* Ta2Pd6Pt [C2/m]: r2SCAN meta-GGA reflectance at 450 nm 54 %, reflectance at 550 nm 54 %, reflectance at 633 nm 56 %, reflectance at 650 nm 56 %
* TiTaMoGa [P4mm, No. 99]: r2SCAN meta-GGA reflectance at 450 nm 58 %, reflectance at 550 nm 55 %, reflectance at 633 nm 56 %, reflectance at 650 nm 56 %
* Zr6C2ON3 [C2/m, No. 12]: r2SCAN meta-GGA reflectance at 450 nm 33 %, reflectance at 550 nm 73 %, reflectance at 633 nm 80 %, reflectance at 650 nm 80 %
* Sc3Pd2Zn4 [C2/m, No. 12]: r2SCAN meta-GGA reflectance at 450 nm 48 %, reflectance at 550 nm 52 %, reflectance at 633 nm 51 %, reflectance at 650 nm 52 %
* NiIrPt [P4/nmm, No. 129]: r2SCAN meta-GGA reflectance at 450 nm 70 %, reflectance at 550 nm 73 %, reflectance at 633 nm 75 %, reflectance at 650 nm 76 %
* ZrBi [Cmcm]: r2SCAN meta-GGA reflectance at 450 nm 45 %, reflectance at 550 nm 49 %, reflectance at 633 nm 51 %, reflectance at 650 nm 50 %
* ScZrRuRh [F-43m]: r2SCAN meta-GGA reflectance at 450 nm 40 %, reflectance at 550 nm 46 %, reflectance at 633 nm 49 %, reflectance at 650 nm 50 %
* PdAl4Si [I4_1/amd, No. 141]: r2SCAN meta-GGA reflectance at 450 nm 67 %, reflectance at 550 nm 62 %, reflectance at 633 nm 59 %, reflectance at 650 nm 59 %